The Mössbauer signal from 57Fe nuclei in C₁₆H₁₂FeO₂Se [No. 2] was studied in r2SCAN+rVV10, where its Fe isomer shift relative to α-Fe equals -0.01 mm/s, its quadrupole splitting (QS) at the Fe site equals 1.50 mm/s, its iron electric field gradient (V_zz) equals 8.76 ×10²¹ V/m² and its Fe quadrupolar asymmetry parameter η_Q equals 0.42.